First-principles data

| compound | symmetry | method | remark | result |
|---|---|---|---|---|
| CsCl-type MoAl | - | LDA | - | volume of the unit cell (2 atoms) 29.13 Å³ |
| wurtzite BP | - | WC | - | cell volume V 46.98 Å³; number of atoms in the cell 4 |
| ZnRuAs | #129 | r2SCAN+SOC | - | conventional cell volume (6 atoms) 95.01 Å³ |
| La$_{4}$Mg$_{3}$Sn | #166 | r2SCAN+rVV10 | - | unit cell volume (hexagonal axes, 24 atoms) 739.7 Å³; volume per atom 30.82 Å³ |
| YCdSn$_{2}$ | #38 | PBEsol | - | cell volume V (Z = 2) 207.8 Å³ |
| CsLaS2 | R-3m | HSE06 | - | conventional cell volume (hexagonal axes) 392.2 Å³; number of atoms in the cell 12 |
| TaAg$_{3}$ | #221 | MACE-MPA-0 (machine-learned potential) | - | cell volume V 72.61 Å³; number of atoms in the cell 4; volume per atom 18.15 Å³ |
| BaNbNO$_{2}$ | #99 | r²SCAN | - | unit-cell volume (Z = 1) 73.16 Å³ |
| SnC | #186 | MACE-MPA-0 (machine-learned potential) | - | cell volume V 129.5 Å³; number of atoms in the cell 8 |
| BeAgAuSiS$_{4}$ | #82 | r2SCAN+SOC | - | volume of the conventional unit cell 302.1 Å³; number of atoms in the cell 16 |
| W2Cu | P-3m1 | SevenNet-0 (machine-learned potential) | - | cell volume V 45.02 Å³; number of formula units Z 1 |
| ilmenite-type ZnTiO3 | R-3 | r2SCAN+U+rVV10 | - | unit cell volume (hexagonal axes) 307.5 Å³; number of formula units Z 6; volume per atom 10.25 Å³ |
| In$_{3}$Na$_{5}$O$_{4}$ | #12 | SevenNet-0 (machine-learned potential) | - | cell volume 428.7 Å³; number of formula units Z 2; volume per atom 17.86 Å³ |
| MgCu$_{2}$TiTe$_{4}$ | #82 | PBEsol | - | unit-cell volume (16 atoms) 447.8 Å³; volume per atom 27.99 Å³ |
| Ga$_{4}$As$_{3}$Bi | #215 | r²SCAN | - | cell volume V 199.1 Å³; number of formula units Z 1 |
| MgFeRh$_{4}$Al$_{2}$ | #123 | N12 | - | unit cell volume (8 atoms) 107.3 Å³ |
| Ba$_{2}$CoO$_{3}$ | #71 | HSE06 | doubtful | unit cell volume (12 atoms) 200.1 Å³; volume per atom 16.67 Å³ |
| Sr3Sc2P4 | Pnma | r²SCAN | - | cell volume V 1002 Å³; number of atoms in the cell 36 |
| Ti3Fe5RuSi2Ge | Cm | PET-OMat-S+D3(BJ) (machine-learned potential) | - | volume of the unit cell 279.8 Å³; number of atoms in the cell 24 |
| Au$_{2}$GeTe$_{3}$ | #44 | PET-OMat-S (machine-learned potential) | - | unit cell volume 376.3 Å³; number of formula units Z 2; volume per atom 31.36 Å³ |
| MnAl$_{3}$ | #136 | PBEsol | - | volume of the unit cell (Z = 4) 254.0 Å³ |
| RuSbS | #4 | HSE06 | - | volume of the unit cell (Z = 4) 217.2 Å³ |
| CaScGe$_{2}$ | #38 | TPSS | - | unit cell volume (8 atoms) 173.5 Å³ |
| In4AlP5 | I-4 | PW91 | - | unit cell volume 511.2 Å³; number of formula units Z 2 |
| Hg3RbK2Bi2 | P3m1 | r²SCAN | - | unit cell volume (8 atoms) 292.7 Å³ |
| Sc2VGaC2 | P-6m2 | r²SCAN | - | conventional cell volume 83.34 Å³; number of formula units Z 1 |
| LaYAl$_{3}$ | #63 | r²SCAN | - | unit cell volume (Z = 4) 514.4 Å³ |
| CuAu$_{7}$ | #225 | r²SCAN | - | unit cell volume (32 atoms) 542.4 Å³ |
| LaNiO2 | P4/mmm | HSE06+D3 | - | unit cell volume (Z = 1) 50.80 Å³; volume per atom 12.70 Å³ |
| Lu$_{3}$Zn$_{4}$Si$_{2}$ | #189 | OFR2 | - | unit cell volume (Z = 1) 156.2 Å³; volume per atom 17.35 Å³ |
| Al$_{3}$B$_{3}$N$_{5}$As | #8 | MACE-MPA-0 (machine-learned potential) | - | cell volume (24 atoms) 266.2 Å³; volume per atom 11.09 Å³ |
| InGa$_{3}$N$_{4}$ | #25 | PBEsol+D3(BJ) | - | volume of the unit cell 99.60 Å³; number of formula units Z 1 |